Computed values

| formula | symmetry | method | result |
|---|---|---|---|
| monoclinic Ba9La2S12 | No. 12 | r2SCAN+rVV10 | rigidity modulus 24.6 GPa; modulus of elasticity 62.6 GPa; Poisson ratio 0.27; density ρ 4.23 g/cm³; bulk modulus B 45.7 GPa; universal anisotropic index 0.80 |
| trigonal Ti2TaS6 | No. 162 | r2SCAN+rVV10 | rigidity modulus 32.8 GPa; modulus of elasticity 79.2 GPa; Poisson ratio 0.21; density ρ 4.47 g/cm³; bulk modulus B 35.9 GPa; universal anisotropic index 4.1 |
| rhombohedral Sr5Bi2Te2 | No. 166 | r2SCAN+rVV10 | rigidity modulus 16 GPa; modulus of elasticity 41 GPa |
| Fe2B2O5 | P-1 | r2SCAN+U | rigidity modulus 42 GPa; modulus of elasticity 115 GPa |
| hexagonal CaMgIn | No. 189 | DFT-r2SCAN | rigidity modulus 29.6 GPa; modulus of elasticity 71.0 GPa; Poisson ratio 0.20; density ρ 3.69 g/cm³; bulk modulus B 38.2 GPa; universal anisotropic index 0.92 |
| cubic Ag3Sn2Si3P6 | No. 217 | DFT-r2SCAN | rigidity modulus 39.0 GPa; modulus of elasticity 99.8 GPa; Poisson ratio 0.28; density ρ 4.90 g/cm³; bulk modulus B 76.2 GPa; universal anisotropic index 0.67 |
| monoclinic Cu2CdGeSe2S2 | No. 5 | DFT-r2SCAN | rigidity modulus 27.2 GPa; modulus of elasticity 72.4 GPa; Poisson ratio 0.33; density ρ 5.19 g/cm³; bulk modulus B 70.1 GPa; universal anisotropic index 0.90 |
| cubic CmPt2 | No. 227 | DFT-r2SCAN | rigidity modulus 75.3 GPa; modulus of elasticity 197 GPa; Poisson ratio 0.31; density ρ 18.5 g/cm³; bulk modulus B 172 GPa; universal anisotropic index 0.25 |
| hexagonal BaRu3Ge2 | No. 191 | DFT-r2SCAN | rigidity modulus 75 GPa; modulus of elasticity 192 GPa |
| tetragonal GaGe3 | No. 122 | r2SCAN+rVV10 | rigidity modulus 16 GPa; modulus of elasticity 45 GPa |
| La2IrGa2 | C2/m | DFT-r2SCAN | rigidity modulus 14.3 GPa; modulus of elasticity 40.3 GPa; Poisson ratio 0.41; density ρ 8.41 g/cm³; bulk modulus B 70.3 GPa; universal anisotropic index 4.2 |
| rhombohedral Ti2C | No. 166 | DFT-r2SCAN | rigidity modulus 68 GPa; modulus of elasticity 176 GPa |